Computed values

V6WMo (space group Amm2) | r2SCAN | states at the Fermi level per eV per atom of its element (V 3d): 1.13 | states at the Fermi level per eV per atom of its element (W 5d): 0.43 | states at the Fermi level per eV per atom of its element (Mo 4d): 0.42